SrCaTiO4 [No. 107] by r2SCAN => distance to the next valence band 0.19 eV